| compound | space group | method | remark | result |
|---|---|---|---|---|
| Pb<sub>2</sub>Ta<sub>2</sub>CGe<sub>3</sub> | Pmm2, orthorhombic | MACE-MPA-0 (machine-learned potential) | - | unit cell volume (Z = 1) 194.8 Å³; volume per atom 24.34 Å³ |
| InNb2S4 | Imm2 | r2SCAN | - | unit cell volume 311.1 Å³; number of formula units Z 2; volume per atom 22.22 Å³ |
| TiBaAs<sub>2</sub>O<sub>8</sub> | C2/m, monoclinic | MACE-MPA-0 (machine-learned potential) | - | unit cell volume (Z = 2) 376.2 Å³ |
| GeSiO<sub>4</sub> | P321, trigonal | SCAN | - | unit cell volume 200.0 Å³; number of atoms in the cell 12; volume per atom 16.67 Å³ |
| AlCNi<sub>3</sub> | Pm-3m, cubic | PBEsol | - | unit cell volume 51.88 Å³; number of atoms in the cell 5; volume per atom 10.38 Å³ |
| TiZrSi<sub>2</sub> | Pmn2<sub>1</sub>, orthorhombic | SevenNet-l3i5 (machine-learned potential) | - | unit cell volume 131.8 Å³; number of formula units Z 2 |
| In2GaN3 | P-3m1 | PET-MAD-S 1.6 (machine-learned potential) | - | unit cell volume 69.15 Å³; number of formula units Z 1 |
| SnMg<sub>3</sub> | P6<sub>3</sub>/mmc, hexagonal | PBE | - | unit cell volume (8 atoms) 182.6 Å³ |
| Y<sub>3</sub>As<sub>4</sub> | I-43d, cubic | PET-OMat-S (machine-learned potential) | - | unit cell volume (28 atoms) 642.4 Å³; volume per atom 22.94 Å³ |
| CuLaSbCl | R3m, rhombohedral | PET-MAD-S 1.6 (machine-learned potential) | - | unit cell volume (hexagonal axes) 446.2 Å³; number of formula units Z 3 |
| SnCuAg<sub>2</sub> | P4/mmm, tetragonal | PBEsol | - | unit cell volume 67.25 Å³; number of formula units Z 1 |
| BaScGa | P4/nmm | SevenNet-l3i5 (machine-learned potential) | doubtful: it relaxed to a cell whose proportions differ from the given one's by over 8% | unit cell volume 194.8 Å³; number of atoms in the cell 6 |